Computed values

With r2SCAN+rVV10, we obtain for the (10-13) face of Y2Ag2InSn (P3m1) a specific surface energy of 1.31 J/m².
Calculations on the (110) face of In5Se5Br (Pmn21) with r²SCAN yield a specific surface energy of 0.35 J/m².